Calculated properties

Compound	Symmetry	System	Theory	Mean-field estimate of the Curie point from a disordered-spin calculation [K]
Co1 Cr1 O3	R3c	transition: Curie	r2SCAN disordered spins, mean field	184